Computed values

[LAK] SnW3O8 in Immm, no. 71 (remark: doubtful: it includes the strain energy of another functional's geometry): ΔE_mix vs. P42/mnm SnO2 and P42/mnm WO2 = 93.66 meV/atom